Computed values

Within DFT (r2SCAN), vanadium tetraphosphide (VP4) (C2/c, monoclinic) (+1% biaxial strain in the (100) plane) is found to have a density of states within about 0.2 eV of the Fermi level of 0.469 states/eV per atom, an energy relative to the unstrained cell of 2.307 meV/atom and a mean in-plane stress, positive in tension of 2.327 GPa. a Ca2IrPdZn(100) slab (Imm2, orthorhombic) (6.2 Å film) was studied in DFT (PBEsol) (remark: doubtful), where its density of states within about 0.2 eV of the Fermi level equals 0.669 states/eV per atom. Within DFT (r2SCAN), NiPtAgCuRu4 (Pmm2) is found to have a density of states within about 0.2 eV of the Fermi level of 1.501 states/eV per atom. Within MGGAC, MnFe4Pd2Ni (P4/mmm) (+1.2% uniaxial strain along [100]) is found to have a density of states within about 0.2 eV of the Fermi level of 0.647 states/eV per atom, a spin polarisation near the Fermi level of -60.44 % and a largest spin moment on one atom of 3.641 μB. Zr4C2SbP (P-6m2, hexagonal) was studied in hybrid DFT (HSE06), where its density of states within about 0.2 eV of the Fermi level equals 0.407 states/eV per atom. Ni3Sn-type Ti3In was studied in rSCAN, where its density of states within about 0.2 eV of the Fermi level equals 0.888 states/eV per atom. Ir3AgCu4 (Cm) (+1% biaxial strain in the (001) plane) was studied in optB88-vdW, where its density of states within about 0.2 eV of the Fermi level equals 1.052 states/eV per atom. WCo (Pm-3m, cubic) was studied in TPSS (remark: not the ground state), where its density of states within about 0.2 eV of the Fermi level equals 1.264 states/eV per atom, its mean Fermi velocity equals 3.436 10⁵ m/s, its spin polarisation near the Fermi level equals -21.19 % and its largest spin moment on one atom equals 1.541 μB. Within DFT (PBEsol), MgLa2Co2 (Cmmm, orthorhombic) is found to have a density of states within about 0.2 eV of the Fermi level of 1.186 states/eV per atom, a spin polarisation near the Fermi level of -31.03 % and a largest spin moment on one atom of 0.845 μB. Within DFT (PBEsol), VHg (P2_1/m, monoclinic) (on the lattice of VAu) (remark: doubtful) is found to have a density of states within about 0.2 eV of the Fermi level of 0.910 states/eV per atom and a mean Fermi velocity of 2.913 10⁵ m/s. RuTi3Al4 (P4/mmm, tetragonal) was studied in hybrid DFT (HSE06), where its density of states within about 0.2 eV of the Fermi level equals 0.438 states/eV per atom, its shear modulus (Hill average) equals 74.93 GPa, its Young's modulus (Hill average) equals 190.9 GPa, its elastic constant C11 equals 223.9 GPa, its elastic constant C12 equals 97.35 GPa and its elastic constant C13 equals 116.6 GPa. TiMoNiAl (F-43m, cubic) was studied in DFT (PBEsol), where its density of states within about 0.2 eV of the Fermi level equals 1.190 states/eV per atom, its mean Fermi velocity equals 2.222 10⁵ m/s, its shear modulus (Hill average) equals 60.97 GPa, its Young's modulus (Hill average) equals 163.9 GPa, its elastic constant C11 equals 249.7 GPa and its elastic constant C12 equals 137.5 GPa. Within DFT (PBEsol), ZrPdGe2 (P4/nmm, tetragonal) (remark: doubtful) is found to have a density of states within about 0.2 eV of the Fermi level of 0.546 states/eV per atom. Within vdW-DF2, RuFe3Ga4 (P4/mmm, tetragonal) is found to have a density of states within about 0.2 eV of the Fermi level of 1.212 states/eV per atom, a spin polarisation near the Fermi level of -57.96 % and a largest spin moment on one atom of 1.099 μB. V2Al3 (C2/m, monoclinic) (-2% uniaxial strain along [001]) was studied in DFT (LDA), where its density of states within about 0.2 eV of the Fermi level equals 0.421 states/eV per atom. Ti6O (P-31m, trigonal) (+2% biaxial strain in the (11-20) plane, other dimensions held) was studied in DFT (PBEsol), where its density of states within about 0.2 eV of the Fermi level equals 0.816 states/eV per atom, its energy relative to the unstrained cell equals 11.98 meV/atom and its mean in-plane stress, positive in tension equals 6.082 GPa.